[DFT-PBE] Fe2MnCoB4 in Pm, #6, superlattice with a 2 + 2 repeat: avg. distance from Co to its 7 NNs = 2.120 Å, avg. distance from Mn to its 7 NNs = 2.167 Å